DFT results

Within HSE, tetragonal Ac2TcO5 (space group I4/m) is found to have a calculated smallest direct gap of 1.96 eV, a calculated Eg (with SOC) of 1.88 eV and a calculated lowest direct bandgap including spin-orbit interaction of 1.93 eV.
P-4m2 Si3Ge(110) [diamond structure (100)] on Amm2 BaTiO3(100), fit 2 was studied in r²SCAN+rVV10, where its work of separation equals 1.76 J m-2, its minimum distance across the interface d_min equals 1.65 angstrom and its dipole potential step across the interface equals 0.383 eV.
Within r²SCAN, orthorhombic AlBNP (space group Pmc21) (-1.5% equibiaxial strain in (100)) is found to have a lowest optical phonon frequency at Γ (imaginary shown as negative) of 169.8 cm⁻¹, a directionally averaged lattice thermal conductivity κL at room temperature of 68.25 W/(m·K) and a Tr(κL)/3 at room temperature with zero isotopic mass variance of 69.04 W/(m·K).
Within r²SCAN, the (0 1 0) face of orthorhombic La2MgO4 (space group Cmce) (O termination above La) is found to have an isotropic part of the surface stress tensor (positive for tension) of 2.0 N/m.
Within r²SCAN+U, trigonal CuCoGaF6 (space group P-31c) (evaluated at temperature T = 300 K) is found to have a median group speed of heat-carrying modes in the direction of poorest heat conduction of 1.1 km s⁻¹ and a median τ of heat-carrying phonons along the direction of lowest κ of 1.3 ps.
Within r²SCAN shifted to the HSE06 gap, orthorhombic Sr7HfN6 (space group Pbcn) is found to have a calculated absorption threshold measured from the band-gap energy of 0.37 eV, a direct absorption edge (α = 10 μm⁻¹) of 3.13 eV, a direct optical absorption coefficient α at λ = 589 nm of 0.22 per μm and a photovoltaic efficiency limit of a 0.5 μm film from direct optical transitions of 13.6 %.
Within r²SCAN, IrCo2Ni2Al5 (space group R3m) is found to have a net magnetic moment μ of 0.25 μB/atom.
Within r²SCAN+U, inverse spinel nickel manganite (space group Imma) is found to have a C44 of 73.9 GPa, a C55 of 81.3 GPa and a C66 of 34.7 GPa.
Within r²SCAN, orthorhombic La3CoGa10 (space group Pmmm) is found to have a La 5d contribution to N(EF) in states per eV per La atom of 0.53, a La 4f contribution to N(EF) in states per eV per La atom of 0.066, a Co 3d contribution to N(EF) in states per eV per Co atom of 0.72, a Ga 4s contribution to N(EF) in states per eV per Ga atom of 0.016 and a Ga 4p contribution to N(EF) in states per eV per Ga atom of 0.19.
Within HSE06 with spin–orbit coupling, positive charge carriers (holes) in cubic ordered Ga0.75Al0.25N (space group P-43m) is found to have a maximum S²σ/τ at room temperature of 29 ×10¹⁰ W/(m K² s), a maximum S²σ/τ at 600 K of 72 ×10¹⁰ W/(m K² s) and a maximum S²σ/τ at 900 K of 110 ×10¹⁰ W/(m K² s).
Within r²SCAN, YMg11Zn (space group C2/m) is found to have an Y 4d contribution to N(EF) in states per eV per Y atom of 1.16 and a Zn 3d contribution to N(EF) in states per eV per Zn atom of 0.004.
cubic Sr6Ag16N (space group Im-3m) was studied in r²SCAN, where its plasma frequency ωp equals 3.33 eV, its root-mean-square Fermi velocity equals 5.51 ×10⁵ m/s and its ρλ equals 26.1 ×10⁻¹⁶ Ω m².
V4Al3 (space group I4/mmm) was studied in r²SCAN, where its temperature coefficient of resistance (TCR) at room temperature equals 0.40 % per K, its ρ(77 K) equals 1.7 uOhm cm, its electrical resistivity ρ at room temperature of a 8 nm wire oriented along the most favourable of the three axes equals 22 uOhm cm, its electronic mean free path λ at room temperature weighted by contribution to the current equals 7.3 nm, its Drude relaxation time at room temperature equals 16 fs and its electronic thermal conductivity from the Wiedemann–Franz law at room temperature equals 37 W/(m·K).
hexagonal ThPH (space group P63/mmc) (type: half-Heusler) was studied in DFT-LDA, where its relative total energy ΔE of the half-Heusler structure equals 188 meV atom⁻¹.
Within r²SCAN, the (11-20) face of rhombohedral Ti2CuAl4 (space group R3m) (5.6 Å thick film) is found to have a DOS within ~0.2 eV of EF of 0.785 states/eV per atom.
Within r²SCAN+U, monoclinic RbCrReO6 (space group C2) is found to have a valence-band effective DOS at room temperature of 8.1e+20 cm^-3, an energy separation to the next valence band of the same spin of 0.28 eV and an absolute VBM↑–VBM↓ separation of 0.99 eV.
NiZn2Ga (space group P63/mmc) was studied in r²SCAN, where its wavelength of the reflectance dip equals 660 nm and its reflectivity at the dip wavelength equals 51 %.
Within r²SCAN+rVV10, triclinic CuWF8 (space group P-1) is found to have a maximum local magnetic moment of 0.74 μ_B, a magnetization of 0.00 T and an energy of the lowest non-ferromagnetic order relative to the ferromagnetic state of -37 meV per magnetic atom.
Within r²SCAN+U+rVV10, Na2HgMnI6 (space group R3) is found to have a conduction-band effective mass parallel to the ab plane of 2.5 m_0.
Within HSE, hexagonal perovskite barium nickelate (+1% equibiaxial strain in (11-20)) is found to have a calculated band-gap energy of 3.21 eV.
Within HSE, Sb in place of Si at the interface of Ti5Si3(0001) on Si(111) (1.95×10¹⁴ per cm²) (remark: a lone dopant may differ; an idealized interface; the same calculation in r2SCAN failed its lab check) is found to have a ΔΦBn (doped − undoped) of -0.25 eV.
orthorhombic BaLaCuSe3 (space group Pnma) was studied in r²SCAN+rVV10, where its conduction-band density-of-states effective mass equals 0.97 m_0, its Nc at room temperature equals 2.4e+19 cm^-3, its energy of the next conduction band above the lowest one equals 0.25 eV, its hole effective mass equals 1.1 m_0, its density-of-states mass md* for holes equals 1.0 m_0 and its valence-band effective DOS at room temperature equals 2.6e+19 cm^-3.
Within r²SCAN with HSE06 band edges, Zn vacancy in orthorhombic ZnSiN2 (space group Pna21) (remark: further charges may be stable) is found to have a number of unpaired electrons in the 0 charge state of 2, a number of unpaired electrons in the -1 charge state of 1 and a number of unpaired electrons in the -2 charge state of 0.00.
A Sc interstitial in orthorhombic ScSbTe3 (space group Pnma) was studied in r²SCAN+rVV10 with HSE06 band edges, where its number of unpaired electrons in the +3 charge state equals 0.00, its number of unpaired electrons in the +2 charge state equals 1 and its number of unpaired electrons in the 0 charge state equals 1.